Simulation summary

ordered ZnS0.25Te0.125Se0.625 in #6 was studied in PBEsol, where its density equals 5.176 g/cm³, its mean distance to the nearest neighbour equals 2.403 Å, its lattice constant a equals 6.884 Å, its lattice constant b equals 3.981 Å, its lattice constant c equals 13.20 Å and its β of the conventional cell equals 100.1 °.